DFT results

Zn2PdO4 (P4_122) was studied in r²SCAN with spin–orbit coupling, where its spin-orbit-induced spin splitting in the valence band equals 12 meV, its conduction-band spin splitting equals 6 meV and its spin-splitting strength α in the conduction band equals 0.09 eV Å. HfPdSb (Pnma) was studied in r²SCAN, where its Re εr at 633 nm wavelength equals 4.9 and its imaginary part of the dielectric constant at a wavelength of 633 nm equals 18. B2PAs (P-4m2) (at 12 GPa) was studied in r²SCAN (remark: without LO-TO splitting), where its highest optical phonon frequency at Γ equals 820 cm^-1. A La dopant on a Ca site (La_Ca) in Ca4TiN4 (P-1) (site 2i at 0.26 0.77 0.52, in the growth that favours it most) was studied in r²SCAN with HSE06 band edges (remark: further charges may be stable), where its E_f(q = 0, EF = E_VBM) equals 0.36 eV. Within r²SCAN, K3In2Cl5 (I4/mmm) (remark: without LO-TO splitting) is found to have a highest optical phonon frequency at Γ of 177 cm^-1. Within r²SCAN, Pd5Au3 (C222) is found to have a bulk modulus B0 of 172 GPa. Within r²SCAN with spin–orbit coupling, BaPtRhO6 (P312) is found to have an orbital moment of Pt for c-axis magnetisation of 0.047 μ_B, an orbital moment of Rh for c-axis magnetisation of 0.071 μ_B, an orbital moment of O for c-axis magnetisation of 0.013 μ_B, a μ_orb of Pt (spins ∥ [1 −1 0]) of 0.072 μ_B, a μ_orb of Rh (spins ∥ [1 −1 0]) of 0.080 μ_B and a μ_orb of O (spins ∥ [1 −1 0]) of 0.015 μ_B. Within r²SCAN+U shifted to the HSE06 gap, Rb3Li2UCl9 (P-3m1) is found to have a real part of the refractive index at 589 nm with the electric field perpendicular to c of 1.68 and a refractive index along the c axis at 589 nm of 1.69. Within r²SCAN, CuMg2GaSe4 (I-42m) (at 300 K) is found to have a phonon frequency below which 50% of the heat is carried of 36 cm^-1 and a phonon frequency below which 90% of the heat is carried of 90 cm^-1. Within r²SCAN, Pd3ZnIn2 (P4/mmm) is found to have an In 5p electron count per atom (filled states) of 2.2 and an occupied In 5p band center relative to the Fermi level of -3.95 eV. VSb2Se7 (P-1) was studied in r²SCAN+rVV10, where its density equals 4.84 g/cm^3, its energy above the lowest-energy combination of other phases equals 56 meV atom⁻¹ and its crystal binding energy relative to isolated atoms equals 3.29 eV atom⁻¹. Within PET-OMat-S (machine-learned potential), tellurium (Te) (P3_121) (+0.5% uniaxial strain along [0001]) is found to have a lowest q = 0 optical phonon frequency ν_opt (minus sign if imaginary) of 78.14 cm^-1. Y2AgAuS4 (P-6m2) was studied in r²SCAN, where its NLO coefficient d_powder equals 0.28 pm/V, its maximum SHG coefficient d for parallel pump and harmonic polarizations equals 0.41 pm/V and its Miller δ equals 0.003 pm/V. a LiBr(100)/hexagonal GaN(11-20) stack was studied in r²SCAN+rVV10 with HSE06 band edges, where its valence-band offset (LiBr minus GaN) equals -1.31 eV and its conduction-band offset (LiBr minus GaN) equals 1.62 eV. BaY3(BO3)4 (R32) was studied in r²SCAN, where its average on-site force constant of Ba equals 89 N/m, its average on-site force constant of Y equals 170 N/m, its average on-site force constant of B equals 563 N/m and its average on-site force constant of O equals 283 N/m. Sc6GeS3 (P2_1/m) was studied in r²SCAN, where its mean Bader effective charge QB of Sc equals 1.27 e, its mean Bader effective charge QB of Ge equals -2.20 e and its mean Bader effective charge QB of S equals -1.80 e.